According to HISS, monoclinic TiNbRu2 [#12] has a unit-cell volume of 118.4 Å³ and a number of formula units Z of 2.

According to LDA, Y3C2Br [P-3m1] has a unit cell volume of 110.0 Å³ and a number of formula units Z of 1.